First-principles data

Task: estimate the DFT (r2SCAN) result for RuK3Rb2O6 (C2/m).
Answer: calculated least direct gap 0.18 eV

Task: estimate the hybrid DFT (HSE06) result for PmRb3Sb2Te6 (C2/m) (remark: 4f levels left out).
Answer: calculated least direct gap 2.05 eV

Task: estimate the DD-RSH-CAM result for Ta on Al's site in YAG (Y3Al5O12) (Ia-3d) (site 16a at 0 0 0) (remark: further charges may be stable).
Answer: zero phonon line (hole capture at charge +1) 5.58 eV, relaxation energy (hole capture at charge +1) 1.26 eV, mean phonon energy (hole capture at charge +1) 87 meV, lower bound on the Huang Rhys factor (hole capture at charge +1) 14.5, classical barrier to nonradiative capture (hole capture at charge +1) 3.71 eV and emission peak if radiative (hole capture at charge +1) 4.32 eV

Task: estimate the r2SCAN+U result for Co2Ti3SbP6O24 (P1).
Answer: electrons per atom (filled shells, Sb 5p) 1.3, band centre from the valence band top (filled shells, Sb 5p) -6.61 eV, electrons per atom (filled shells, P 3p) 1.0, band centre from the valence band top (filled shells, P 3p) -7.56 eV, electrons per atom (filled shells, O 2p) 5.0 and band centre from the valence band top (filled shells, O 2p) -5.35 eV

Task: estimate the DFT-PBEsol result for Lu4NO3 (Pm-3m).
Answer: volume 12.6 Å³ per atom

Task: estimate the DFT (r2SCAN) result for Sc10RuAl3 (P63/mmc).
Answer: colour CIELAB (L*) 80, colour CIELAB (a*) -1, colour CIELAB (b*) 5 and colour CIELAB (C*) 5

Q: What does DFT (r2SCAN) give for TmSeO3Cl (Pnma)?
A: The electronic permittivity is 3.21, the ionic permittivity is 5.05, the refractive index is 1.79, the birefringence is 0.095, the reflectance below the gap is 0.080 and the electronic polarisability is 10.8 Å³ per formula unit.

Task: estimate the HSE06 + SOC result for Cu3NaTe2 (R-3m).
Answer: undoped Seebeck coefficient (a, 600 K) -193 μV/K, undoped Seebeck coefficient (a, 900 K) -152 μV/K, undoped Seebeck coefficient (c, 600 K) -762 μV/K and undoped Seebeck coefficient (c, 900 K) -601 μV/K

Task: estimate the the study of adsorption in HSE06 (starting from r2SCAN's structures) result for a (0001)-oriented surface of InZr3C2 MAX phase.
Answer: adsorption energy of H by HSE06 -1.529 eV

Task: estimate the r2SCAN+rVV10 result for Ga23Sb7Te70 glass (remark: a learned potential made the glass; its conductivities tend to be high).
Answer: Cahill-Pohl minimum thermal conductivity at 300 K 0.26 W/(m K), Cahill-Pohl minimum thermal conductivity at high temperature 0.27 W/(m K), longitudinal speed of sound 2.40 km/s and transverse speed of sound 1.32 km/s

Q: What does DFT (r2SCAN) give for GaAu6AgBa2 (R-3m)?
A: The absorption of a small sphere in water (400 to 700 nm) is 27 μm²/μm³ and the absorption of a small sphere in water (700 to 1350 nm) is 6.2 μm²/μm³.

Q: What does r2SCAN+U give for NiLu2GeO6 (R-3)?
A: The Curie Weiss temperature is -8.5 K.

Q: What does DFT (LDA) give for SnAl2MgO6 (R3) (+0.5% biaxial strain parallel to (0001))?
A: The volume is 9.6 Å³ per atom.

Task: estimate the DFT (r2SCAN) result for Al4Ni3YO12 (Im-3).
Answer: net magnetic moment 0.15 μB per atom

Q: What does DFT (r2SCAN) give for Cr2Sc5C7 (Cmmm)?
A: The nearest neighbours (C–C) is 1.34 Å, the nearest neighbours (Cr–C) is 1.96 Å and the nearest neighbours (Sc–C) is 2.19 Å.

Q: What does vdW-DF2 give for Cr3Si-type Nb3Si (ε_biax = +2.4% in the (111) plane, all other strains zero)?
A: The density of states within about 0.2 eV of the Fermi level is 1.418 states/eV per atom.

Q: What does DFT (r2SCAN) give for Mo2InLiO8 (C2/c)?
A: The nearest neighbours (Mo–O) is 1.71 Å, the nearest neighbours (Li–O) is 2.06 Å and the nearest neighbours (In–O) is 2.10 Å.

Task: estimate the r2SCAN+U result for MnNi3Mg3O8 (R-3m) (absolute temperature 300 K).
Answer: lattice thermal conductivity (a) 12 W/(m K), lattice thermal conductivity (b) 12 W/(m K) and lattice thermal conductivity (c) 16 W/(m K)

Q: What does DFT-PBEsol give for Au5Lu2Y (Amm2)?
A: The mean distance from Lu to its 8 nearest neighbours is 2.951 Å.

Q: What does DFT (r2SCAN) give for Lu3B5O12 (Pmna)?
A: The volume is 9.0 Å³ per atom.

Q: What does DFT (r2SCAN) give for Ca3InP3 (Pnma)?
A: The strongest infrared line is 241 cm-1, the strongest infrared line's intensity is 1051 km/mol, the total infrared intensity is 4097 km/mol and the highest polar longitudinal frequency is 338 cm-1.

Q: What does DFT (r2SCAN) give for PtSrAs (P-6m2)?
A: The density is 8.365 g/cm³, the mean distance to the nearest neighbour is 2.755 Å, the lattice constant a is 4.268 Å, the lattice constant c is 4.500 Å and the shortest distance from Pt to another atom is 2.464 Å.

Task: estimate the r2SCAN with HSE06 band edges result for an Y_Zr center in ZrY2CaO6 (R3) (remark: further charges may be stable).
Answer: zero phonon line (electron capture at charge 0) 5.03 eV, relaxation energy (electron capture at charge 0) 1.18 eV, mean phonon energy (electron capture at charge 0) 53 meV, lower bound on the Huang Rhys factor (electron capture at charge 0) 22.4, classical barrier to nonradiative capture (electron capture at charge 0) 3.14 eV and emission peak if radiative (electron capture at charge 0) 3.85 eV

Task: estimate the r2SCAN + SOC result for PtPd6Co (C2/m).
Answer: spin magnetisation 0.48 T